Simulation summary

compound, space group, method, result
Ba3 Cl2 Lu2 O5, I4/mmm, r2SCAN, unit cell volume 469.2 Å³; number of atoms in the cell 24
B3 Ga1 N3 P1, Imm2, rev-vdW-DF2, cell volume V 242.6 Å³; number of atoms in the cell 16; volume per atom 15.16 Å³